Ag2Hf3OF12 (R-3m) by r2SCAN meta-GGA → K/μ 2.16, longitudinal sound velocity 4.32 km/s, transverse sound velocity 2.31 km/s, Debye velocity 2.58 km/s, Debye temp. 331 K, κL,min 0.92 W/mK
intermetallic Ba2AgZn (No. 38) by r2SCAN meta-GGA (remark: metallic, and in good metals electrons carry most of the heat) → K/μ 3.25, longitudinal sound velocity 2.35 km/s, transverse sound velocity 1.10 km/s, Debye velocity 1.23 km/s, Debye temp. 111 K, κL,min 0.23 W/mK
NaSrBO3 (sodium strontium orthoborate) (No. 14) by r2SCAN meta-GGA → K/μ 1.99, longitudinal sound velocity 5.89 km/s, transverse sound velocity 3.23 km/s, Debye velocity 3.60 km/s, Debye temp. 467 K, κL,min 1.3 W/mK
nickel zinc antimonide Ni12ZnSb3 (No. 123) by r2SCAN meta-GGA (remark: metallic, and in good metals electrons carry most of the heat) → K/μ 2.40, longitudinal sound velocity 5.50 km/s, transverse sound velocity 2.85 km/s, Debye velocity 3.19 km/s, Debye temp. 413 K, κL,min 1.2 W/mK
strontium gold arsenide Sr2AuAs2 (No. 12) by r2SCAN+rVV10 (remark: metallic, and in good metals electrons carry most of the heat) → K/μ 1.80, longitudinal sound velocity 3.81 km/s, transverse sound velocity 2.15 km/s, Debye velocity 2.39 km/s, Debye temp. 240 K, κL,min 0.51 W/mK
lanthanum iridium indium arsenide La2Ir4InAs3 (No. 115) by r2SCAN meta-GGA (remark: metallic, and in good metals electrons carry most of the heat) → K/μ 3.03, longitudinal sound velocity 4.31 km/s, transverse sound velocity 2.06 km/s, Debye velocity 2.32 km/s, Debye temp. 257 K, κL,min 0.65 W/mK
Sr2PtTeO6 (No. 12) by r2SCAN meta-GGA → K/μ 2.66, longitudinal sound velocity 5.19 km/s, transverse sound velocity 2.60 km/s, Debye velocity 2.92 km/s, Debye temp. 361 K, κL,min 1.0 W/mK
intermetallic Ba2AgZnSn2 (No. 187) by r2SCAN meta-GGA (remark: metallic, and in good metals electrons carry most of the heat) → K/μ 1.71, longitudinal sound velocity 3.47 km/s, transverse sound velocity 1.99 km/s, Debye velocity 2.21 km/s, Debye temp. 206 K, κL,min 0.41 W/mK